Calculated properties

## Ca2PtGaO6 in P2_1/c
r²SCAN results
elastic tensor component C11: 259 GPa
elastic tensor component C12: 139 GPa
elastic tensor component C13: 129 GPa
elastic tensor component C22: 276 GPa
elastic tensor component C23: 132 GPa
elastic tensor component C33: 285 GPa

## LaMg2Sn in P4/mmm
r²SCAN results
elastic tensor component C11: 94.2 GPa
elastic tensor component C12: 48.3 GPa
elastic tensor component C13: 19.8 GPa
elastic tensor component C33: 74.8 GPa
elastic tensor component C44: 37.5 GPa
elastic tensor component C66: 53.8 GPa

## SrV3(BO3)4 in P1
r²SCAN+U results
elastic tensor component C11: 375 GPa
elastic tensor component C12: 124 GPa
elastic tensor component C13: 117 GPa
elastic tensor component C22: 303 GPa
elastic tensor component C23: 100 GPa
elastic tensor component C33: 257 GPa

## BiSbS3 in Pnma
r²SCAN+rVV10 results
elastic tensor component C44: 2.0 GPa
elastic tensor component C55: 5.9 GPa
elastic tensor component C66: 24.1 GPa

## Zn3Te2Se in Cc
r²SCAN+rVV10 and r²SCAN results
elastic tensor component C44: 23.2 GPa
elastic tensor component C55: 23.1 GPa
elastic tensor component C66: 29.8 GPa
elastic tensor component C15: 9.2 GPa
elastic tensor component C25: -9.2 GPa
elastic tensor component C35: -0.1 GPa

## ErTl in Pm-3m
r²SCAN results
elastic tensor component C11: 73.4 GPa
elastic tensor component C12: 57.7 GPa
elastic tensor component C44: 34.4 GPa

## C12H24CuN10O8 in P-1
r²SCAN+rVV10 results
elastic tensor component C45: 0.6 GPa
elastic tensor component C46: 0.3 GPa
elastic tensor component C56: 0.2 GPa

## Ca3Rh8B6 in Fmmm
r²SCAN results
elastic tensor component C44: 87.1 GPa
elastic tensor component C55: 89.3 GPa
elastic tensor component C66: 85.5 GPa

## RhTi2Se6 in C2/m
r²SCAN+rVV10 results
elastic tensor component C11: 43.4 GPa
elastic tensor component C12: 19.9 GPa
elastic tensor component C13: 36.3 GPa
elastic tensor component C22: 123 GPa
elastic tensor component C23: 21.7 GPa
elastic tensor component C33: 63.0 GPa

## Ba3Sc2TeO9 in P6_3mc
r²SCAN results
elastic tensor component C11: 210 GPa
elastic tensor component C12: 69.6 GPa
elastic tensor component C13: 61.3 GPa
elastic tensor component C33: 224 GPa
elastic tensor component C44: 29.5 GPa

## TiVCP in P6_3mc
r²SCAN results
elastic tensor component C11: 373 GPa
elastic tensor component C12: 108 GPa
elastic tensor component C13: 143 GPa
elastic tensor component C33: 411 GPa
elastic tensor component C44: 207 GPa

## Ta3Ru4Cu in Pmmm
r²SCAN results
elastic tensor component C44: 84.4 GPa
elastic tensor component C55: 129 GPa
elastic tensor component C66: 129 GPa

## Ba5Mg in P4/mmm
r²SCAN results
elastic tensor component C11: 20.7 GPa
elastic tensor component C12: 2.3 GPa
elastic tensor component C13: 6.7 GPa
elastic tensor component C33: 16.0 GPa
elastic tensor component C44: 8.5 GPa
elastic tensor component C66: 4.9 GPa

## MnTe2 in Pnnm
r²SCAN results
elastic tensor component C44: 16.2 GPa
elastic tensor component C55: 15.7 GPa
elastic tensor component C66: 34.1 GPa

## Y2ZnGe2 in C2/m
r²SCAN results
elastic tensor component C46: -8.4 GPa

## Y3Rh7As4 in C2/m
r²SCAN results
elastic tensor component C44: 80.9 GPa
elastic tensor component C55: 71.6 GPa
elastic tensor component C66: 90.5 GPa
elastic tensor component C15: -13.2 GPa
elastic tensor component C25: 1.1 GPa
elastic tensor component C35: 12.0 GPa

## Ca8Fe3N8 in C2/m
r²SCAN results
elastic tensor component C44: 49.7 GPa
elastic tensor component C55: 44.7 GPa
elastic tensor component C66: 46.0 GPa
elastic tensor component C15: 7.3 GPa
elastic tensor component C25: -2.5 GPa
elastic tensor component C35: 1.7 GPa

## Sr6MnN5 in P6_3/mcm
r²SCAN results
elastic tensor component C11: 117 GPa
elastic tensor component C12: 50.5 GPa
elastic tensor component C13: 36.1 GPa
elastic tensor component C33: 131 GPa
elastic tensor component C44: 26.5 GPa

## Y6CoBr10 in P-1
r²SCAN+rVV10 results
elastic tensor component C44: 14.7 GPa
elastic tensor component C55: 13.3 GPa
elastic tensor component C66: 13.6 GPa
elastic tensor component C14: 1.0 GPa
elastic tensor component C15: 0.6 GPa
elastic tensor component C16: -1.4 GPa

## Ca3MgO4 in Pmmm
r²SCAN results
elastic tensor component C44: 87.2 GPa
elastic tensor component C55: 80.8 GPa
elastic tensor component C66: 86.5 GPa

## PdO2 in R-3m
r²SCAN+rVV10 results
elastic tensor component C11: 323 GPa
elastic tensor component C12: 97.3 GPa
elastic tensor component C13: 35.3 GPa
elastic tensor component C33: 57.7 GPa
elastic tensor component C44: 17.7 GPa
elastic tensor component C14: -3.8 GPa

## MnNi2 in I41/amd
r²SCAN results
elastic tensor component C11: 233 GPa
elastic tensor component C12: 158 GPa
elastic tensor component C13: 136 GPa
elastic tensor component C33: 244 GPa
elastic tensor component C44: 124 GPa
elastic tensor component C66: 140 GPa

## SrCuAl in C2/m
r²SCAN results
elastic tensor component C11: 56.5 GPa
elastic tensor component C12: 26.7 GPa
elastic tensor component C13: 19.6 GPa
elastic tensor component C22: 112 GPa
elastic tensor component C23: 12.8 GPa
elastic tensor component C33: 55.4 GPa

## Zn2Cr3O8 in P6_3mc
r²SCAN+U results
elastic tensor component C11: 334 GPa
elastic tensor component C12: 133 GPa
elastic tensor component C13: 103 GPa
elastic tensor component C33: 213 GPa
elastic tensor component C44: 36.5 GPa